Within DFT-r2SCAN, HoAsS (Pnma, No. 62) is found to have a first-neighbor distance r(As–As) of 2.53 Å and a Ho–S nearest-neighbor distance of 2.78 Å.